Computed values

crystal; symmetry; method; result
orthorhombic PdFe; Pmma; EAM (force field); "unit cell volume 53.56 Å³; number of formula units Z 2"
monoclinic Mo2Ti3HfC4N2; C2; DFT-PBEsol; "unit cell volume 244.4 Å³; number of formula units Z 2"
HfZr4Se5Te5; P3m1; rev-vdW-DF2; "unit cell volume 412.6 Å³; number of formula units Z 1; volume per atom 27.51 Å³"
orthorhombic Sr5GeSb2; Pnma; r²SCAN+rVV10; "unit cell volume 1136 Å³; number of atoms in the cell 32; volume per atom 35.51 Å³"